Computed values

formula; space group; theory; average bond length from Nb to its 2 closest atoms [angstrom]
niobium oxydiiodide; No. 12; HSE06+D3; 1.923